Ti2Fe3As2 (R3m) was studied in DFT (r2SCAN), where its C11 equals 368 GPa, its C12 equals 129 GPa, its C13 equals 129 GPa, its C33 equals 348 GPa, its C44 equals 110 GPa and its C14 equals 6.0 GPa. SrSnS3 (Pnma) was studied in DFT (r2SCAN), where its C44 equals 35.0 GPa, its C55 equals 29.0 GPa and its C66 equals 41.5 GPa. Within DFT (r2SCAN), MnCr2Se4 (C2/m) is found to have a C44 of 46.6 GPa, a C55 of 38.9 GPa, a C66 of 26.9 GPa, a C15 of -6.8 GPa, a C25 of 2.8 GPa and a C35 of -5.1 GPa. Ta₆CrMn₅ (Cmmm, No. 65) was studied in DFT (r2SCAN), where its C11 equals 397 GPa, its C12 equals 213 GPa, its C13 equals 133 GPa, its C22 equals 393 GPa, its C23 equals 134 GPa and its C33 equals 475 GPa. Within r2SCAN+rVV10, BaCaS₂ (P6₃/mmc, No. 194) is found to have a C11 of 85.6 GPa, a C12 of 34.7 GPa, a C13 of 32.7 GPa, a C33 of 105 GPa and a C44 of 37.2 GPa. Within DFT (r2SCAN), Co₂SnGe (P2₁/c, No. 14) is found to have a C44 of 106 GPa, a C55 of 108 GPa, a C66 of 58.8 GPa, a C15 of 1.3 GPa, a C25 of 3.1 GPa and a C35 of -0.9 GPa. CaSiP2 (P41212) was studied in DFT (r2SCAN), where its C11 equals 144 GPa, its C12 equals 18.2 GPa, its C13 equals 34.4 GPa, its C33 equals 119 GPa, its C44 equals 35.4 GPa and its C66 equals 21.8 GPa. Sr₂Ni₃CuP₄ (P4̄m2, No. 115) was studied in DFT (r2SCAN), where its C11 equals 179 GPa, its C12 equals 70.9 GPa, its C13 equals 72.8 GPa, its C33 equals 170 GPa, its C44 equals 83.5 GPa and its C66 equals 47.7 GPa. Within r2SCAN+rVV10, α-lanthanum sesquisulfide is found to have a C11 of 107 GPa, a C12 of 57.8 GPa, a C13 of 54.3 GPa, a C22 of 143 GPa, a C23 of 52.5 GPa and a C33 of 118 GPa. Within r2SCAN+rVV10, spinel CuCr₂Te₄ is found to have a C11 of 98.7 GPa, a C12 of 48.4 GPa and a C44 of 21.2 GPa. strontium orthoplumbate (Sr₂PbO₄) (Pbam, No. 55) was studied in DFT (r2SCAN), where its C11 equals 196 GPa, its C12 equals 76.2 GPa, its C13 equals 55.1 GPa, its C22 equals 142 GPa, its C23 equals 78.1 GPa and its C33 equals 183 GPa. Y₄CNSe₂ (P2/m, No. 10) was studied in DFT (r2SCAN), where its C46 equals 13.7 GPa. Within DFT (r2SCAN), ScTi₂Zn₉ (R3̄m, No. 166) is found to have a C11 of 198 GPa, a C12 of 60.2 GPa, a C13 of 62.5 GPa, a C33 of 198 GPa, a C44 of 72.3 GPa and a C14 of 2.1 GPa. Bi₆MgO₄(PO₄)₄ (P1̄, No. 2) was studied in DFT (r2SCAN), where its C24 equals -4.4 GPa, its C25 equals -2.0 GPa, its C26 equals -5.9 GPa, its C34 equals 2.5 GPa, its C35 equals -0.7 GPa and its C36 equals 9.9 GPa. Within DFT (r2SCAN), BaPt₂Ga (Pmmn, No. 59) is found to have a C11 of 146 GPa, a C12 of 44.8 GPa, a C13 of 41.3 GPa, a C22 of 107 GPa, a C23 of 50.5 GPa and a C33 of 94.2 GPa. Within DFT (r2SCAN), ZrTi₅Ru₆ (Immm, No. 71) is found to have a C44 of 87.4 GPa, a C55 of 156 GPa and a C66 of 87.5 GPa. Within DFT (r2SCAN), RbCr₅S₈ (C2/m, No. 12) is found to have a C11 of 113 GPa, a C12 of 34.3 GPa, a C13 of 37.5 GPa, a C22 of 152 GPa, a C23 of 35.8 GPa and a C33 of 105 GPa. Within DFT (r2SCAN), YHfZn₄ (Pmmm, No. 47) is found to have a C44 of 74.9 GPa, a C55 of 60.8 GPa and a C66 of 61.7 GPa. Pd₆InSn (P4/mmm, No. 123) was studied in DFT (r2SCAN), where its C11 equals 192 GPa, its C12 equals 149 GPa, its C13 equals 149 GPa, its C33 equals 193 GPa, its C44 equals 72.0 GPa and its C66 equals 71.7 GPa. Within r2SCAN+rVV10, Tl₂PbZrSe₄ (C2/c, No. 15) is found to have a C44 of 35.1 GPa, a C55 of 33.4 GPa, a C66 of 21.6 GPa, a C15 of -9.4 GPa, a C25 of 12.0 GPa and a C35 of -7.1 GPa. Y₂NCl₃ (Pbcn, No. 60) was studied in DFT (r2SCAN), where its C44 equals 15.6 GPa, its C55 equals 22.2 GPa and its C66 equals 36.0 GPa. SrSc2Te4 (Pnma) was studied in r2SCAN+rVV10, where its C11 equals 84.6 GPa, its C12 equals 28.1 GPa, its C13 equals 32.2 GPa, its C22 equals 86.0 GPa, its C23 equals 33.4 GPa and its C33 equals 87.0 GPa. Within DFT (r2SCAN), InCr₅S₈ (C2/m, No. 12) is found to have a C44 of 36.3 GPa, a C55 of 35.1 GPa, a C66 of 38.5 GPa, a C15 of 5.8 GPa, a C25 of 8.6 GPa and a C35 of 15.1 GPa. gadolinium cuprate (Gd₂CuO₄) (Cmce, No. 64) was studied in DFT (r2SCAN), where its C11 equals 211 GPa, its C12 equals 46.9 GPa, its C13 equals 49.2 GPa, its C22 equals 341 GPa, its C23 equals 77.0 GPa and its C33 equals 345 GPa.